Computed values

Zr$_{6}$InC (space group #148) by DFT-r2SCAN => bulk modulus 106 GPa
HfCoB$_{4}$ (space group #65) by DFT-r2SCAN => bulk modulus 247 GPa
FeGa$_{2}$TeO$_{8}$ (space group #65) by r2SCAN+U => bulk modulus 175 GPa
Ba2CoN2 (space group I4/mmm) by DFT-r2SCAN => bulk modulus 61.5 GPa
C10H8AgN3O2 (space group P2/c) by r2SCAN+rVV10 => bulk modulus 14.0 GPa
NbFe$_{4}$Cu (space group #216) by DFT-r2SCAN => bulk modulus 116 GPa
Sr$_{2}$Al$_{2}$O$_{5}$ (space group #46) by DFT-r2SCAN => bulk modulus 139 GPa
BaLaAgO$_{3}$ (space group #11) by DFT-r2SCAN => bulk modulus 77.0 GPa
Sr$_{4}$Pd$_{4}$O$_{11}$ (space group #1) by DFT-r2SCAN => bulk modulus 130 GPa
Ni$_{3}$VTe$_{2}$Se$_{2}$ (space group #35) by DFT-r2SCAN => bulk modulus 39.8 GPa
InHf$_{3}$F$_{15}$ (space group #167) by DFT-r2SCAN => bulk modulus 104 GPa
CuAsS2 (space group Pnma) by r2SCAN+rVV10 => bulk modulus 44.2 GPa